Within PBE0, CaMgF4 (space group I4_1md) is found to have a unit-cell volume of 322.3 Å³, a number of atoms in the cell of 24 and a volume per atom of 13.43 Å³.
CTe2 (space group Pa-3) was studied in rVV10, where its unit-cell volume (Z = 4) equals 419.7 Å³.
Within DFT (LDA), Mg4CuGa (space group I422) is found to have a conventional cell volume of 216.2 Å³ and a number of formula units Z of 2.
Within PW91, PbFeO2 (space group P4/mmm) (remark: doubtful) is found to have a conventional cell volume (Z = 1) of 57.14 Å³ and a volume per atom of 14.28 Å³.
Within DFT-HSE06, LaTiSbO6 (space group P312) is found to have a unit cell volume (9 atoms) of 121.9 Å³.
KBiCl4 (space group C2/c) was studied in r2SCAN+rVV10, where its cell volume equals 798.2 Å³ and its number of atoms in the cell equals 24.
Ni7PtAl4 (space group Pm) was studied in HISS, where its volume of the unit cell (Z = 1) equals 138.3 Å³.
Within DFT-r2SCAN, LaFe2SiB (space group I4mm) is found to have a unit cell volume of 155.2 Å³ and a number of formula units Z of 2.
Within DFT (LDA), Ga2S3 (space group Imm2) is found to have a unit cell volume of 206.1 Å³ and a number of atoms in the cell of 10.
Within r2SCAN+rVV10, RbCaLaCl6 (space group P-31c) is found to have a volume of the conventional unit cell of 608.4 Å³ and a number of formula units Z of 2.
Within r2SCAN+rVV10, YCuAlP (space group Pmmn) is found to have a unit cell volume of 1464 Å³, a number of atoms in the cell of 80 and a volume per atom of 18.30 Å³.
ZrTe (space group P4/nmm) was studied in optB88-vdW, where its unit cell volume (Z = 2) equals 106.2 Å³ and its volume per atom equals 26.54 Å³.
Within DFT-r2SCAN, Nb4InC2 (space group Cmcm) is found to have a cell volume V (28 atoms) of 417.5 Å³.
Within DFT-r2SCAN, Cs2NaIrO6 (space group Fm-3m) is found to have a unit cell volume (40 atoms) of 652.4 Å³.
MgCdS2 (space group P-4m2) was studied in PBEsol+D4, where its volume of the unit cell equals 92.68 Å³ and its number of atoms in the cell equals 4.
Within DFT-PBEsol, V4AlGa5 (space group P1) is found to have a volume of the unit cell of 142.6 Å³, a number of formula units Z of 1 and a volume per atom of 14.26 Å³.
Within SevenNet-0 (machine-learned potential), NbC (space group F-43m) is found to have a conventional cell volume of 115.0 Å³ and a number of formula units Z of 4.
Within DFT-PBEsol, TiCu2Ga (space group P4/mmm) is found to have a unit-cell volume (4 atoms) of 53.74 Å³.
rhombohedral KNbO3 (space group R3m) was studied in DFT-PBE, where its conventional cell volume (hexagonal axes) equals 200.5 Å³ and its number of atoms in the cell equals 15.
CeCo3B2 (space group P6/mmm) was studied in revPBE+D3, where its cell volume V equals 63.78 Å³ and its number of formula units Z equals 1.
delafossite PdCoO2 (space group R-3m) was studied in DFT-r2SCAN, where its volume of the unit cell (hexagonal axes, Z = 3) equals 123.2 Å³ and its volume per atom equals 10.27 Å³.
Within DFT-r2SCAN, NaRb2TlCl6 (space group R-3) is found to have a cell volume (hexagonal axes, 30 atoms) of 878.6 Å³ and a volume per atom of 29.29 Å³.
CaIrAs (space group P-6m2) was studied in SevenNet-l3i5 (machine-learned potential), where its conventional cell volume equals 64.04 Å³ and its number of formula units Z equals 1.
K2SnBr6 (space group P2_1) was studied in DFT-PBEsol, where its unit cell volume equals 614.5 Å³ and its number of formula units Z equals 2.
Within DFT-HSE06, NaGaO2 (space group R-3m) is found to have a cell volume V (hexagonal axes) of 147.2 Å³ and a number of formula units Z of 3.
ZnSnO3 (space group R3m) was studied in rev-vdW-DF2, where its cell volume V (hexagonal axes, Z = 3) equals 181.4 Å³ and its volume per atom equals 12.09 Å³.
Y2FeAl6 (space group Fm-3m) was studied in DFT-HSE06 (remark: doubtful), where its cell volume V equals 672.2 Å³, its number of formula units Z equals 4 and its volume per atom equals 18.67 Å³.
Within DFT-PBE, O3-LiTiS2 is found to have a conventional cell volume (hexagonal axes, 12 atoms) of 191.7 Å³.
Within r2SCAN+rVV10, SrBi2O6 (space group P-31m) is found to have a conventional cell volume (9 atoms) of 142.0 Å³.
NaPtP (space group P-6m2) was studied in DFT-r2SCAN, where its unit cell volume (3 atoms) equals 59.94 Å³.
ZrIr (space group Cmcm) was studied in DFT-r2SCAN, where its volume of the unit cell (Z = 8) equals 292.8 Å³.
Ga2CrPuO8 (space group Cmmm) was studied in DFT-r2SCAN, where its conventional cell volume (Z = 2) equals 258.5 Å³.